Simulation summary

With r²SCAN+U+rVV10, we obtain for (H$_3$O)FeMo$_2$O$_8$·2H$_2$O (P1) a volume of 10.3 Å³/atom.
Calculations on Sb substituting for Se (site 2 of 4) in Ta2WMoSe8 (P-6m2) (1 in 32) with HSE06+D3(BJ) (remark: doubtful: the cells may differ in a second way, such as a distortion that only some of them made, so their differences needn't come from the stated change) yield a substitution energy of 2.27 eV.
With AM05, we obtain for η-TiNi$_3$ (P6$_3$/mmc) a bulk modulus of 214 GPa.
With TASK, we obtain for IrAuS$_4$ (P2/m) (ε$_{biax}$ = +2.25% in the (001) plane, all other strains zero) a mean electron mass of 0.54 m_e.
With DFT (r2SCAN), we obtain for SrCa$_2$PbSe$_4$ (P4/mmm) a shear modulus of 31 GPa and a Young's modulus of 77 GPa.
With r²SCAN+rVV10, we obtain for LiTl3Br4 (Pmn21) a mean Bader charge (Li) of 0.90 e, a mean Bader charge (Tl) of 0.66 e and a mean Bader charge (Br) of -0.72 e.
Calculations on the (110) face of ordered Mg$_{0.5}$Zn$_{0.5}$Ag (Fm$\bar{3}$m) (4.5 Å thick layer) with vdW-DF3-opt2 yield a work function of 4.21 eV.
With DFT (r2SCAN), we obtain for Ag$_4$TeF$_{10}$ (I4/m) a resistivity times mean free path along worst axis of 427 ×10⁻¹⁶ Ω m² and a spin polarisation of current of -100 %.